1. tetragonal pertechnetyl fluoride (TcO3F) in P-421m: r²SCAN+rVV10 with independent particles and HSE06's gap, at long wavelengths long-wave birefringence by independent particles 0.101, long-wave refractive index by independent particles 2.25
2. tetragonal NbZnGa2 in I-4m2: DFT (r2SCAN) density 7.92 g/cm³, cohesive energy 3.67 eV/atom, states at Fermi level 0.31 per eV per atom
3. VPtSi in Pnma: DFT (r2SCAN) volume 14.4 Å³/atom
4. Ruddlesden-Popper barium orthostannate in I4/mmm: r²SCAN+rVV10 with independent particles and HSE06's gap electronic permittivity by independent particles 3.80, Abbe number 37.4, spread of the onset of absorption between polarisations 0.00 eV, absorption coefficient at 589 nm 0.00 per μm
5. cubic cesium iodide (CsI) in Fm-3m: DFT (LDA) computed smallest direct gap 3.665 eV; vs measured: CsI (Pm-3m): band gap = 6.2 eV
6. NaZn2ScS4 in P3m1: hybrid DFT (HSE06) computed band gap 2.72 eV
7. Ta3Ru2Si3 in Cmcm: DFT-PBE net moment 0.00 μB/atom
8. Rh3Ag in P4/mmm: DFT-PBE density of states within about 0.2 eV of the Fermi level 1.089 states/eV per atom, mean Fermi velocity 3.747 10⁵ m/s
9. tetragonal Cu4SnS5 in I-4m2: DFT (r2SCAN) energy of formation -0.28 eV/atom
10. MoTe2 grown at 725 °C (anion share 1) with Ti at a doping level of 10^16.5 cm⁻³: VASP (PBEsol with hybrid band edges) log10 of the holes per cm³ 16.42, supersaturation -0.682 eV
11. brannerite-type cadmium metavanadate in C2/m, gap: HSE06, wavelength: 589, thickness: 500: r²SCAN with independent particles and HSE06's gap, at long wavelengths long-wave refractive index by independent particles 2.31, long-wave birefringence by independent particles 0.233
12. orthorhombic Sr2Pr2NiCrO8 in Amm2: r²SCAN+U energy of formation -2.88 eV/atom
13. orthorhombic K3AuSn4 in Pmmn: GLLB-SC computed excess of the least direct gap over the band gap in GLLB-SC 0.16 eV
14. triclinic Li2Co2O5 in P-1: r²SCAN+U density 4.45 g/cm³, energy above competing phases 142 meV/atom
15. FeNiAl2Si in P3m1: DFT (r2SCAN) shear modulus 95.6 GPa, Young's modulus 237 GPa
16. tetragonal CeThO4 in I41/amd, temperature: 300: Boltzmann equation in PBEsol mean lattice thermal conductivity in PBEsol at 300 K 10.0 W/(m K)